First-principles data

Sr2Ru2GeN (Immm) was studied in r2SCAN meta-GGA, where its strontium electric field gradient (Vzz) equals -5.81 ×10²¹ V/m², its Sr-site field-gradient asymmetry parameter equals 0.11, its unsigned quadrupole coupling constant (QCC) of Sr equals 42.8 MHz, its max. NQR freq. (Sr) equals 7.13 MHz, its ruthenium electric field gradient (Vzz) equals -14.5 ×10²¹ V/m² and its Ru-site field-gradient asymmetry parameter equals 0.50.